| Compound | Symmetry | Functional | Result |
|---|---|---|---|
| Sn5C | P-6m2 | r²SCAN | cell volume (12 atoms) 342.7 Å³; volume per atom 28.56 Å³ |
| B2 MgAu | Pm3̄m | r²SCAN | cell volume 35.02 Å³; number of formula units Z 1 |
| Y4HfC9 | I4/mmm | r²SCAN | cell volume 380.5 Å³; number of atoms in the cell 28; volume per atom 13.59 Å³ |
| tetragonal OsBi₂ | I4/mcm | r²SCAN | cell volume (Z = 4) 276.1 Å³; volume per atom 23.01 Å³ |